tetragonal silver bismuth fluoride (AgBi4F13) (space group I-4) by HSE -> calculated Eg (direct) 5.74 eV, calculated band-gap energy (incl. SOC) 4.81 eV, calculated Eg^dir (with SOC) 4.85 eV
BaCo2F6 (space group P-31m), +2.4% uniaxial strain along [11-20], other dimensions held by HSE -> calculated Eg 5.1 eV